Simulation summary

compound & space group & system & method & remark & result \\
\hline
TlMgAuSe$_2$ & P2/c & - & r2SCAN+rVV10 shifted to the HSE06 gap & - & calculated absorption onset energy minus bandgap 0.43 eV; photon energy hν at the 10 per micron onset of direct absorption 2.99 eV; direct contribution to the absorption coefficient at 589 nm 0.00 per μm; ideal PCE at 0.5 μm absorber thickness (direct transitions only) 12.1 % \\
Ba2Ni2Cu & R-3m & - & r2SCAN+rVV10 & - & monolayer thickness excluding van der Waals radii 4.85 Å; single-layer strain on separation from the parent crystal 0.5 %; interlayer spacing in the crystal 9.13 Å; min. interlayer contact length 4.18 Å \\
Y$_2$Pt$_3$Zn & P6$_3$/mmc & - & r²SCAN & - & interband contribution to ε$_2$ at 0.5 eV 48; interband contribution to ε$_2$ at 0.75 eV 31; interband contribution to ε$_2$ at 1 eV 29; interband contribution to ε$_2$ at 1.25 eV 24; interband contribution to ε$_2$ at 1.5 eV 22; interband contribution to ε$_2$ at 2 eV 21 \\
MoNi2Pt & Pnma & - & r²SCAN & - & volume-normalized absorption cross section of a small nanosphere in water (400–700 nm) 6.9 μm²/μm³; volume-normalized absorption cross section of a small nanosphere in water (700–1350 nm) 2.6 μm²/μm³ \\
Ag$_3$(AsF$_6$)F$_6$ & P-1 & - & r2SCAN shifted to the HSE06 gap & - & long-wavelength index of refraction 2.28; ε$_∞$ 5.21; zero-frequency electronic birefringence Δn(0) 0.982; optical anisotropy Δn (589 nm) 0.914; photon energy hν at the 1 per micron onset of direct absorption 1.68 eV; calculated absorption onset energy minus bandgap 0.11 eV \\
Zr$_2$PbGeS$_6$Se$_2$ & Cm & (100) biaxial strain, ε$_∥$ = +1%, ε$_⊥$ = 0 & PET-MAD-S 1.6+D3(BJ) (machine-learned potential) & - & lowest ω$_{opt}$(Γ) (< 0 if imaginary) 30.43 cm⁻¹ \\
Ta$_3$Fe$_7$NiPt & P3m1 & - & r²SCAN & - & mean atomic volume 13.1 Å^3/atom \\
SmAgAs2 & P4/nmm & - & r²SCAN & - & interband contribution to ε$_2$ at 0.5 eV 24; interband contribution to ε$_2$ at 0.75 eV 13; interband contribution to ε$_2$ at 1 eV 12; interband contribution to ε$_2$ at 1.25 eV 11; interband contribution to ε$_2$ at 1.5 eV 9.6; interband contribution to ε$_2$ at 2 eV 12 \\
K$_2$CuF$_4$ & Cmce & - & r2SCAN+U & - & E$_f$ -2.58 eV atom⁻¹ \\
Zr$_4$Ta$_3$TiGe$_4$ & I-42m & - & HSE06 & - & calculated energy band gap 0.00 eV \\
SnHgCu2SeS3 & Cm & - & HSE06 & - & calculated energy band gap 0.62 eV \\
CaMnFeSi2 & I-4m2 & Pt substituting for Fe, 1 in 5 & MACE-MPA-0 (machine-learned potential) & - & substitutional energy -1.29 eV \\
Am$_2$Ti$_2$O$_5$S$_2$ & I4/mmm & - & r²SCAN & - & interband contribution to ε$_2$ at 3 eV 1.9; interband contribution to ε$_2$ at 5 eV 7.8 \\
HfTi$_3$Sn$_2$ & P-3m1 & P-3m1 ordering, 43% unlike pairs & r²SCAN & - & mass density 8.099 g/cc; mean nearest-neighbour distance 2.796 Å; cell parameter a 4.825 Å; lattice parameter c 11.38 Å \\
KCdCl$_2$Br & P4/mmm & - & rSCAN & - & CBM effective mass 0.25 mₑ \\
Y2Pd2Bi & P4/mbm & - & r²SCAN & - & Fermi-level DOS including spin-orbit effects 0.64 per eV per atom \\
Bi$_2$Mn(TeO$_6$)(SeO$_4$)$_2$ & P-31c & - & HSE06 & - & calculated energy gap including spin-orbit interaction 3.04 eV \\
Cu2TeBr6 & R-3 & - & MACE-MPA-0+D3(BJ) (machine-learned potential) & - & E$_f$ -0.56 eV atom⁻¹ \\
HfO2 & Pca21 & Al on Hf's site next to Si on Hf's site & HSE06 & the host may rearrange around Al_Hf–Si_Hf(+2); the host may rearrange around Al_Hf(+1) & complex binding energy ((Al$_\text{Hf}$-Si$_\text{Hf}$)$^{2+}$ from Al$_\text{Hf}^{+}$ + Si$_\text{Hf}^{+}$, positive = bound) 0.72 eV \\
Y$_4$ScSe$_4$ & I4/m & - & r²SCAN & - & orbital-resolved DOS at E$_F$ for Y 4d (eV⁻¹ per Y atom) 0.79; orbital-resolved DOS at E$_F$ for Sc 3d (eV⁻¹ per Sc atom) 1.24; orbital-resolved DOS at E$_F$ for Se 4p (eV⁻¹ per Se atom) 0.071 \\
NpPO4 & P21/c & - & r2SCAN+U & - & Np-site μ$_{spin}$ magnitude (incl. SOC) 3.41 μ_B; total spin moment (SOC included) 1.94 μB per formula unit \\
Co2IrSb6 & P-31m & - & r²SCAN & - & R(450 nm) 60 %; R(550 nm) 55 %; R(633 nm) 50 %; R(650 nm) 49 % \\
RuAsTe & P2$_1$/c & Ru vacancy & r2SCAN with HSE06 band edges & further charges may be stable & (-/0) charge transition level above the VBM 0.81 eV; (-/0) charge transition level below the CBM 0.83 eV; (2-/-) charge transition level above the VBM 1.04 eV; (2-/-) charge transition level below the CBM 0.60 eV \\
Be$_2$SSe & I-42d & [100] axis strained uniaxially by +1.6% & PBEsol & without LO-TO splitting & top zone-centre optical mode 630 cm⁻¹ \\
Sr2Pt3 & Cmce & - & r²SCAN & - & stiffness matrix element C$_{11}$ 170 GPa; stiffness matrix element C$_{12}$ 62.3 GPa; stiffness matrix element C$_{13}$ 74.7 GPa; stiffness matrix element C$_{22}$ 110 GPa; stiffness matrix element C$_{23}$ 72.1 GPa; stiffness matrix element C$_{33}$ 127 GPa \\
melt-quenched amorphous Si–B–O–N (25.7 at.% Si, 13.8 at.% B, 37.5 at.% O and 23 at.% N) & - & - & r²SCAN & a learned potential made the glass & total dielectric constant (electronic + ionic) 5.053 \\
CsAg3Cd4F12 & Im-3 & - & r²SCAN & - & energy separation between the two highest valence bands 0.00 eV \\
PrRu2Si2 & I4/mmm, tetragonal & - & r²SCAN & - & ρλ along the worst axis 18.9 ×10⁻¹⁶ Ω m² \\
CaNi$_5$Sn$_3$ & Cmcm & - & r²SCAN & - & volume-normalized absorption cross section of a small nanosphere in water (400–700 nm) 22 μm²/μm³; volume-normalized absorption cross section of a small nanosphere in water (700–1350 nm) 6.3 μm²/μm³ \\
Zr$_4$CoPt & P4/mcc & - & PBEsol & - & compression modulus 141 GPa \\
Cd2Si2AsP3 & C2 & - & r²SCAN & without LO-TO splitting & top zone-centre optical mode 475 cm⁻¹ \\
Hf$_2$Nb$_4$In$_3$C$_3$ & C2/c & - & r²SCAN & - & calculated energy band gap 0.00 eV \\